Simulation summary

ZnO (P63mc), Cu on Zn's site, site 2b at 1/3 2/3 0.83, in the growth that favours it most by r²SCAN with HSE06 band edges -> formation energy for EF in the middle of the band gap 0.82 eV
ZnIn2SnP4 (I-4) by DD-r²SCANH with spin-orbit coupling -> calculated band gap Eg 1.51 eV
Sc3TaCo4 (P4/mmm) by DFT-r2SCAN -> logarithmic volume derivative of the magnetic moment 1.71, bulk modulus 124 GPa
MgNa2SnS4 (P-42m), using the MgAg2SnS4 cell parameters by DFT-PBEsol -> average electron effective mass 0.29 m0
Nb6MnCu (I4/mmm) by r²SCAN with spin–orbit coupling -> magnetocrystalline anisotropy K 0.20 MJ/m³, magneto-crystalline anisotropy energy E_MCA 0.17 meV per magnetic atom
diyttrium triselenide (Y2Se3) (Fddd), Se vacancy (V(Se)), Wyckoff position 16e (0.37, 0.12, 0.12), at the chemical potential limit most favorable to the defect by r²SCAN+rVV10 with HSE06 band edges (remark: further charges may be stable) -> formation energy in the +2 charge state with the Fermi level at the valence band maximum -1.01 eV, formation energy in the +1 charge state with the Fermi level at the valence band maximum 0.35 eV
K2NiF4-type calcium orthosilicate, conduction-band electrons by r²SCAN with spin–orbit coupling -> S (300 K, doping 1e+18 cm⁻³) -434 μV K⁻¹, S (300 K, doping 1e+19 cm⁻³) -241 μV K⁻¹, S (300 K, doping 1e+20 cm⁻³) -85 μV K⁻¹
WIr2Ga (P4/mmm) by BLYP -> density of states within about 0.4 eV of the Fermi energy 0.398 states/eV per atom